Simulation summary

formula, symmetry, system, functional, γ_surf [J/m²]
Ti₂Be₂Ga, P4/mbm, (201) surface, r²SCAN, 2.29
GdSc₂₂AlTe₁₂S₂₄, Pmm2, (010) surface, r2SCAN+rVV10, 0.48
RbAlS₂, Ama2, "(110) surface, t_film = 5.2 Å", GGA-PBEsol, 0.52
HfTaPS, Imm2, (112) surface, r²SCAN, 1.94
Ni2Al5, C2/c, "(001) surface, 6.6 Å film", GGA-PBEsol, 1.67
HoCo2Ge2, I4/mmm, "(103) surface, ending in Co over Ge", r²SCAN, 1.31
CdTe, P4₂/mnm, "(110) surface, t_film = 8.4 Å", PET-MAD-S 1.6 (machine-learned potential), 0.85
Ta₃Pd₇Au₂, I4/mmm, (114) surface, r²SCAN, 2.04
Li₂MgSnS₄, Pmn2₁, (120) surface, r2SCAN+rVV10, 0.45
Hf₂Si₃, I-4m2, (112) surface, r2SCAN+rVV10, 1.91
ordered In₀.₅GaAl₀.₅O₃, Pna2₁, (120) surface, r²SCAN, 1.58
Li₂MnGe, I4/mmm, (001) surface, r²SCAN, 0.72
Sc₆Au₅Cd, Cmmm, (132) surface, r²SCAN, 1.21
CaB₂O₄, P6₃, (10-11) surface, r²SCAN, 1.02
HgAl₂O(BO₃)₂, R32, (10-14) surface, r²SCAN, 0.64
Zr₆C₂N, P4₂/mnm, "(100) surface, t_film = 10.8 Å", PET-OMAD-S (machine-learned potential), 2.18